cubic AlTa3 (space group Pm-3n) by r²SCAN → energy above the convex hull 76 meV per atom, cohesive energy per atom 7.02 eV/atom, density of states at the Fermi level 1.35 per eV per atom, Sommerfeld parameter γ from the bare DOS at EF 12.68 mJ/(mol K²), density ρ 13.61 g/cm3, formation energy E_f calculated with spin–orbit coupling (SOC) -0.158 eV/atom [experiment: AlTa3 (phase not stated): formation enthalpy -37.2 kJ/mol (298 K, Knudsen effusion mass spectrometry)]
tetragonal dicobalt boride (Co2B) (space group I4/mcm) by PBEsol+DMFT → Sommerfeld coefficient γ 31.38 mJ/(mol K²) [experiment: Sommerfeld coefficient 13.401 mJ/(mol K²)]
NiMnSnTe3 (space group Cmcm) by r²SCAN+rVV10 → energy above the convex hull 93 meV per atom, cohesive energy per atom 3.50 eV/atom, density of states at the Fermi level 0.35 per eV per atom, Sommerfeld parameter γ from the bare DOS at EF 4.92 mJ/(mol K²), density ρ 6.94 g/cm3, formation energy E_f calculated with spin–orbit coupling (SOC) -0.274 eV/atom
Cu2NiI4 (space group I-42m) by PBEsol+DMFT → Sommerfeld coefficient γ 29.757 mJ/(mol K²)